According to r2SCAN with HSE06 band edges, a N-on-O substitution in ZnZrNb2O8 (P2) (site 2e at 0.28 0.8 0.81) (remark: further charges may be stable) has a ZPL position for electron capture by a center of charge 0 of 2.80 eV, an E_rel (e⁻ capture at q = 0) of 1.17 eV, a ⟨ħω⟩ (e⁻ capture, initial q = 0) of 59 meV, a S (Huang–Rhys, lower bound) for e⁻ capture at q = 0 of 19.8 and a PL band maximum ħω_max for radiative capture of a CBM electron in charge state 0 of 1.63 eV.
At the r2SCAN with HSE06 band edges level, a vacancy on the O sublattice in Ba2Hf3O8 (C2/m) (site 8j at 0.09 0.22 0.89) shows an E_ZPL (hole capture, initial charge +1) of 3.37 eV, a relaxation energy for hole capture in charge state +1 of 1.04 eV, an average phonon energy ⟨ħω⟩ for hole trapping at a defect of charge +1 of 47 meV, a lower bound on the Huang–Rhys factor S for hole capture in charge state +1 of 22.3, a classical barrier ΔEb for non-radiative hole capture in the +1 charge state of 1.30 eV and an Eem (radiative h⁺ capture, initial charge +1) of 2.33 eV.
At the r2SCAN with HSE06 band edges level, O vacancy in Bi6Ti3TeO18 (P1) (site 1a at 0.39 0.04 0.91) (remark: further charges may be stable) shows an E_ZPL (hole capture, initial charge 0) of 3.15 eV, a relaxation energy for hole capture in charge state 0 of 1.11 eV, an average phonon energy ⟨ħω⟩ for hole trapping at a defect of charge 0 of 33 meV, a classical barrier ΔEb for non-radiative hole capture in the 0 charge state of 0.93 eV, an Eem (radiative h⁺ capture, initial charge 0) of 2.03 eV and a spectral width of the emission at T = 300 K (h⁺ capture, initial q = 0) of 0.60 eV.
According to r2SCAN with HSE06 band edges, a vacancy on the Zn sublattice in stannite CuZn2GaS4 (remark: further charges may be stable) has a ZPL position for electron capture by a center of charge -1 of 1.72 eV.
According to r2SCAN with HSE06 band edges, a Sn-on-Bi substitution in BaBi2B4O10 (P2_1/c) (site 4e at 0.27 0.65 0.63) has an E_ZPL (hole capture, initial charge -1) of 2.38 eV, a relaxation energy for hole capture in charge state -1 of 1.15 eV, an average phonon energy ⟨ħω⟩ for hole trapping at a defect of charge -1 of 61 meV, a lower bound on the Huang–Rhys factor S for hole capture in charge state -1 of 18.9, a classical barrier ΔEb for non-radiative hole capture in the -1 charge state of 0.33 eV and an Eem (radiative h⁺ capture, initial charge -1) of 1.23 eV.
At the r2SCAN with HSE06 band edges level, a Mn-on-Zr substitution in Ba2ZrTiO6 (Fm-3m) (remark: further charges may be stable) shows an E_ZPL (hole capture, initial charge -1) of 2.30 eV, a relaxation energy for hole capture in charge state -1 of 1.07 eV, an average phonon energy ⟨ħω⟩ for hole trapping at a defect of charge -1 of 63 meV, a lower bound on the Huang–Rhys factor S for hole capture in charge state -1 of 17.0, a classical barrier ΔEb for non-radiative hole capture in the -1 charge state of 0.35 eV and an Eem (radiative h⁺ capture, initial charge -1) of 1.22 eV.
At the DD-RSH-CAM level, a Li-on-Mg substitution in clinoenstatite (MgSiO3) (P2_1/c) (site 4e at 0.24 0.01 0.46) (remark: further charges may be stable) shows a ZPL position for electron capture by a center of charge 0 of 6.28 eV, an E_rel (e⁻ capture at q = 0) of 1.70 eV, a ⟨ħω⟩ (e⁻ capture, initial q = 0) of 86 meV, a S (Huang–Rhys, lower bound) for e⁻ capture at q = 0 of 19.7, a classical electron capture barrier for charge state 0 of 3.09 eV and a PL band maximum ħω_max for radiative capture of a CBM electron in charge state 0 of 4.58 eV.
At the r2SCAN with HSE06 band edges level, a vacancy on the Sr sublattice in BaSrO2 (R-3m) (remark: further charges may be stable) shows a ZPL position for electron capture by a center of charge -1 of 2.96 eV, an E_rel (e⁻ capture at q = -1) of 0.75 eV, a ⟨ħω⟩ (e⁻ capture, initial q = -1) of 35 meV, a S (Huang–Rhys, lower bound) for e⁻ capture at q = -1 of 21.2, a classical electron capture barrier for charge state -1 of 1.65 eV and a PL band maximum ħω_max for radiative capture of a CBM electron in charge state -1 of 2.22 eV.
According to r2SCAN with HSE06 band edges, a Mo-on-vanadium substitution in brannerite-type CdV2O6 (C2/m) (remark: further charges may be stable) has an E_ZPL (hole capture, initial charge 0) of 2.91 eV, a relaxation energy for hole capture in charge state 0 of 0.42 eV, an average phonon energy ⟨ħω⟩ for hole trapping at a defect of charge 0 of 76 meV and an Eem (radiative h⁺ capture, initial charge 0) of 2.50 eV.
At the r2SCAN with HSE06 band edges level, a vacancy on the Ca sublattice in chromatite (CaCrO4) shows a ZPL position for electron capture by a center of charge -1 of 1.73 eV, an E_rel (e⁻ capture at q = -1) of 0.56 eV, a ⟨ħω⟩ (e⁻ capture, initial q = -1) of 71 meV, a S (Huang–Rhys, lower bound) for e⁻ capture at q = -1 of 7.9, a classical electron capture barrier for charge state -1 of 0.61 eV and a PL band maximum ħω_max for radiative capture of a CBM electron in charge state -1 of 1.17 eV.
According to r2SCAN with HSE06 band edges, a vacancy on the Nb sublattice in Sr2GaNbO6 (I4/m) has a ZPL position for electron capture by a center of charge -1 of 2.91 eV and an E_rel (e⁻ capture at q = -1) of 2.90 eV.
At the r2SCAN with HSE06 band edges level, Sb on the Bi site in BaBiSbO6 (P-31c) shows a ZPL position for electron capture by a center of charge +1 of 2.45 eV, an E_rel (e⁻ capture at q = +1) of 1.51 eV, a ⟨ħω⟩ (e⁻ capture, initial q = +1) of 57 meV, a S (Huang–Rhys, lower bound) for e⁻ capture at q = +1 of 26.2, a classical electron capture barrier for charge state +1 of 0.15 eV and a PL band maximum ħω_max for radiative capture of a CBM electron in charge state +1 of 0.94 eV.
At the r2SCAN with HSE06 band edges level, Pt vacancy in PtN2 (Pa-3) (remark: further charges may be stable) shows a ZPL position for electron capture by a center of charge 0 of 1.39 eV, an E_rel (e⁻ capture at q = 0) of 0.22 eV, a ⟨ħω⟩ (e⁻ capture, initial q = 0) of 86 meV, a S (Huang–Rhys, lower bound) for e⁻ capture at q = 0 of 2.5, a classical electron capture barrier for charge state 0 of 1.57 eV and a PL band maximum ħω_max for radiative capture of a CBM electron in charge state 0 of 1.17 eV.
According to DD-RSH-CAM, a Ni interstitial defect in 2H-MoS2 (remark: further charges may be stable) has an E_ZPL (hole capture, initial charge +1) of 0.99 eV and a relaxation energy for hole capture in charge state +1 of 0.85 eV.
According to r2SCAN with HSE06 band edges, an Y self-interstitial in YF3 (P6_3/m) has an E_ZPL (hole capture, initial charge +2) of 7.87 eV, a relaxation energy for hole capture in charge state +2 of 2.26 eV, an average phonon energy ⟨ħω⟩ for hole trapping at a defect of charge +2 of 39 meV, a lower bound on the Huang–Rhys factor S for hole capture in charge state +2 of 58.0 and an Eem (radiative h⁺ capture, initial charge +2) of 5.61 eV.
According to HSE06, a N interstitial defect in A-type La2O3 (remark: further charges may be stable) has a ZPL position for electron capture by a center of charge 0 of 2.77 eV, an E_rel (e⁻ capture at q = 0) of 1.21 eV, a ⟨ħω⟩ (e⁻ capture, initial q = 0) of 85 meV, a classical electron capture barrier for charge state 0 of 0.50 eV, a PL band maximum ħω_max for radiative capture of a CBM electron in charge state 0 of 1.56 eV and a photoluminescence linewidth at 300 K for recombination of a conduction-band electron with the defect in charge state 0 of 0.78 eV.
According to r2SCAN+rVV10 with HSE06 band edges, S vacancy in CsCuS4 (P212121) (site 4a at 0.18 0.9 0.1) (remark: further charges may be stable) has an E_ZPL (hole capture, initial charge -1) of 1.76 eV, a relaxation energy for hole capture in charge state -1 of 0.68 eV, an average phonon energy ⟨ħω⟩ for hole trapping at a defect of charge -1 of 17 meV, a lower bound on the Huang–Rhys factor S for hole capture in charge state -1 of 41.2, a classical barrier ΔEb for non-radiative hole capture in the -1 charge state of 0.43 eV and an Eem (radiative h⁺ capture, initial charge -1) of 1.08 eV.
According to r2SCAN with HSE06 band edges, Mg vacancy in MgZn3Se4 (P-43m) (remark: further charges may be stable) has a ZPL position for electron capture by a center of charge -1 of 1.36 eV, an E_rel (e⁻ capture at q = -1) of 0.54 eV, a ⟨ħω⟩ (e⁻ capture, initial q = -1) of 18 meV, a S (Huang–Rhys, lower bound) for e⁻ capture at q = -1 of 30.2, a classical electron capture barrier for charge state -1 of 0.32 eV and a PL band maximum ħω_max for radiative capture of a CBM electron in charge state -1 of 0.83 eV.
At the HSE06 level, a Cr-on-Si substitution in orthorhombic SiSe2 shows a ZPL position for electron capture by a center of charge 0 of 1.82 eV and a ⟨ħω⟩ (e⁻ capture, initial q = 0) of 28 meV.
At the r2SCAN with HSE06 band edges level, a Hg self-interstitial in HgCd2O3 (R-3m) (remark: further charges may be stable) shows an E_ZPL (hole capture, initial charge 0) of 1.06 eV, a relaxation energy for hole capture in charge state 0 of 0.29 eV, an average phonon energy ⟨ħω⟩ for hole trapping at a defect of charge 0 of 35 meV, a classical barrier ΔEb for non-radiative hole capture in the 0 charge state of 0.50 eV, an Eem (radiative h⁺ capture, initial charge 0) of 0.77 eV and a spectral width of the emission at T = 300 K (h⁺ capture, initial q = 0) of 0.31 eV.
According to r2SCAN with HSE06 band edges, a vacancy on the O sublattice in MgCdO2 (R3m) (site 3a at 0 0 0.89) (remark: further charges may be stable) has a ZPL position for electron capture by a center of charge +1 of 1.14 eV, an E_rel (e⁻ capture at q = +1) of 0.47 eV, a ⟨ħω⟩ (e⁻ capture, initial q = +1) of 40 meV, a S (Huang–Rhys, lower bound) for e⁻ capture at q = +1 of 11.8, a classical electron capture barrier for charge state +1 of 0.24 eV and a PL band maximum ħω_max for radiative capture of a CBM electron in charge state +1 of 0.67 eV.
At the r2SCAN with HSE06 band edges level, F on O's site in YOF (Pnma) (remark: further charges may be stable) shows an E_ZPL (hole capture, initial charge 0) of 5.45 eV, a relaxation energy for hole capture in charge state 0 of 1.43 eV, an average phonon energy ⟨ħω⟩ for hole trapping at a defect of charge 0 of 50 meV, a lower bound on the Huang–Rhys factor S for hole capture in charge state 0 of 28.7, a classical barrier ΔEb for non-radiative hole capture in the 0 charge state of 2.81 eV and an Eem (radiative h⁺ capture, initial charge 0) of 4.01 eV.
According to r2SCAN with HSE06 band edges, a F-on-O substitution in BaCa(CO3)2 (P321) (site 6g at 0.18 0.65 0.18) has a ZPL position for electron capture by a center of charge 0 of 3.28 eV, an E_rel (e⁻ capture at q = 0) of 2.90 eV, a ⟨ħω⟩ (e⁻ capture, initial q = 0) of 69 meV, a S (Huang–Rhys, lower bound) for e⁻ capture at q = 0 of 41.9 and a classical electron capture barrier for charge state 0 of 0.01 eV.
According to r2SCAN with HSE06 band edges, an O self-interstitial in Sr2Bi2O7 (Imma) has an E_ZPL (hole capture, initial charge 0) of 1.03 eV, a relaxation energy for hole capture in charge state 0 of 0.55 eV, an average phonon energy ⟨ħω⟩ for hole trapping at a defect of charge 0 of 29 meV, a lower bound on the Huang–Rhys factor S for hole capture in charge state 0 of 19.2, a classical barrier ΔEb for non-radiative hole capture in the 0 charge state of 0.10 eV and an Eem (radiative h⁺ capture, initial charge 0) of 0.48 eV.